We ran r2SCAN+rVV10 on Pt2Sn2TeS in P21 and found that its unit cell volume is 255.7 Å³, its number of atoms in the cell is 12 and its volume per atom is 21.31 Å³.

We ran MACE-MPA-0 (machine-learned potential) on ZnCdAs2O7 in #1 and found that its volume of the conventional unit cell is 146.8 Å³ and its number of atoms in the cell is 11.

We ran r²SCAN on Li4MnTi3S8 in #166 and found that its unit-cell volume (hexagonal axes, 48 atoms) is 789.6 Å³.

We ran optB86b-vdW on Sc2SBr2 in R-3m and found that its conventional cell volume (hexagonal axes, Z = 3) is 338.0 Å³.

When NbRuN in #129 is calculated with PBEsol, the cell volume is 70.56 Å³, the number of atoms in the cell is 6 and the volume per atom is 11.76 Å³.

When Chevrel-phase Mo3Te4 is calculated with HSE06, the volume of the conventional unit cell (hexagonal axes, Z = 6) is 1082 Å³ and the volume per atom is 25.76 Å³.

We ran r²SCAN on Hf3Sn2C2 in #164 and found that its cell volume is 120.8 Å³ and its number of formula units Z is 1.

When Pd5Cu2 in #12 is calculated with MEAM (force field), the volume of the unit cell (Z = 2) is 191.1 Å³ and the volume per atom is 13.65 Å³.

We ran PBE on BaNi2GeSi in #107 and found that its cell volume (10 atoms) is 202.8 Å³.

When ZnCd2Hg3Te6 in #156 is calculated with r2SCAN+rVV10+SOC, the cell volume is 400.8 Å³ and the number of atoms in the cell is 12.

When NbGaF3 in Pm-3m is calculated with vdW-DF3-opt1, the volume of the conventional unit cell is 74.62 Å³ and the number of atoms in the cell is 5.

We ran r2SCAN+D4 on Al2(CN2)3 in #12 and found that its cell volume V is 230.3 Å³ and its number of atoms in the cell is 22.

We ran PBE0 on corundum-type divanadium trioxide and found that its conventional cell volume (hexagonal axes) is 301.8 Å³ and its number of atoms in the cell is 30.

When HfCuGe2 in P4/nmm is calculated with PET-OMAD-S (machine-learned potential), the volume of the conventional unit cell (Z = 2) is 126.6 Å³ and the volume per atom is 15.83 Å³.

We ran r²SCAN on GaCrSe2 in R-3m and found that its unit cell volume (hexagonal axes) is 247.6 Å³ and its number of atoms in the cell is 12.

We ran PBEsol on ordered ZnS0.75Te0.25 in #8 and found that its unit-cell volume is 339.6 Å³, its number of atoms in the cell is 16 and its volume per atom is 21.22 Å³.

When Rb2Au2SeS in #38 is calculated with PBEsol, the cell volume is 368.1 Å³ and the number of formula units Z is 2.

We ran MACE-MPA-0 (machine-learned potential) on CaMnO2 in P4/mmm (remark: not the ground state) and found that its unit cell volume (Z = 1) is 52.74 Å³.

We ran r²SCAN on YScPt4Zn6 in #71 and found that its volume of the conventional unit cell is 397.7 Å³, its number of atoms in the cell is 24 and its volume per atom is 16.57 Å³.

We ran r²SCAN on Sc3HfZr2Ru6 in #71 and found that its unit cell volume is 400.0 Å³ and its number of formula units Z is 2.

We ran r²SCAN on Cu6InO8 in #225 and found that its volume of the unit cell (60 atoms) is 764.4 Å³ and its volume per atom is 12.74 Å³.

When Fr2MgSeS in Ima2 is calculated with PET-MAD-S 1.6 (machine-learned potential), the unit cell volume (20 atoms) is 730.3 Å³ and the volume per atom is 36.51 Å³.

We ran r2SCAN+rVV10 on C42H24N4 in #2 and found that its volume of the unit cell is 699.3 Å³, its number of formula units Z is 1 and its volume per atom is 9.990 Å³.

We ran SCAN+rVV10 on Mo3Bi in Pm-3n and found that its unit cell volume is 136.6 Å³, its number of atoms in the cell is 8 and its volume per atom is 17.08 Å³.